DFT results

AM05 gives CsLaIn2Br6 (R3) a unit cell volume (hexagonal axes) of 1300 Å³ and a number of atoms in the cell of 30.
r²SCAN+rVV10 gives trigonal Ba2ClFO (P3m1, #156) a unit cell volume (Z = 1) of 123.2 Å³.
HISS gives orthorhombic BaCdSb2Sr (Cmc21, #36) a unit cell volume (Z = 4) of 712.0 Å³.
DFT-PBEsol gives Cr3Si-type AsV3 a unit cell volume of 102.0 Å³, a number of formula units Z of 2 and a volume per atom of 12.75 Å³.
hybrid DFT (HSE06) gives orthorhombic K2Pt3Te4 (Fmmm, #69) a unit cell volume of 1132 Å³ and a number of formula units Z of 4.
DFT (r2SCAN) predicts that Na4NpO5 (I4/m) has a unit cell volume (20 atoms) of 257.2 Å³.
DFT (r2SCAN) gives Ni4FeS4 (I-42m) a unit cell volume of 269.3 Å³ and a number of formula units Z of 2.
r²SCAN+D3(BJ)+SOC predicts that tetragonal BaCa4Cd (P4/mmm, #123) has a unit cell volume (6 atoms) of 240.4 Å³.